First-principles data

At the r2SCAN+rVV10 level, BaCa2Se3 (P-3m1) (remark: without LO-TO splitting) shows an ω_max(Γ) of 248 cm^-1.

According to r2SCAN+SOC, Ag₈Al (I4/mmm, #139) ((110) in-plane biaxial strain of -3%) has a calculated VBM–CBM gap of 0.00 eV.

According to r2SCAN+U, BeMnO₂ (I4̄2d, #122) has a largest site-resolved magnetic moment of 3.98 μB, a μ_0M_s of 0.00 T and a ferromagnetic stabilization energy relative to the lowest competing magnetic order of -203 meV per magnetic atom.

At the r2SCAN+rVV10 level, Ba₄GeI₄ (C2/m, #12) shows a frequency of the highest phonon mode of 163 cm^-1, a zone-center wavenumber ν_LO of the highest longitudinal mode of 163 cm^-1, a ⟨ω_ph⟩ of 75 cm^-1, a Debye temperature from the first moment of the phonon density of states of 144 K, a largest phonon band gap of 0 cm^-1 and a vibrational energy at 0 K of 13.9 meV per atom.

At the HSE level, Ba₂PbTeO₆ (C2/m, #12) (remark: without LO-TO splitting) shows an ω_max(Γ) of 689 cm^-1.

According to r²SCAN, ordered Ba₀.₅Sr₀.₅ (Fd3̄m, #227) has an average volume per atom of 60.1 A^3/atom.

At the RS-DDH+SOC level, MgAg₂GeS₄ (I4̄, #82) shows a calculated VBM–CBM gap of 2.59 eV.

At the r²SCAN level, VPd₅Si (P4/mmm, #123) shows an enthalpy of formation of -0.50 eV/atom.